Calculated properties

r2SCAN+rVV10 with HSE06 band edges predicts that F replacing Te (F_Te) in Cd₈SeTe₇ (F4̄3m) (Wyckoff site 24g, x = 0.5, y = 0.25, z = 0.25, growth conditions minimizing the defect's E_form) has a formation energy with Fermi level in mid gap of 1.19 eV.